phonons at Γ and the response to a field (r2SCAN+rVV10) predicts that PoSe2 (C2/m) has an effective phonon energy for polar optical scattering of 16 meV.

DFT (r2SCAN) predicts that Na3LaO3 (Pm-3m) (temperature: 300, carriers: electrons, doping: 19) has an effective phonon energy for polar optical scattering of 60 meV and an AMSET input longitudinal modulus of 138 GPa.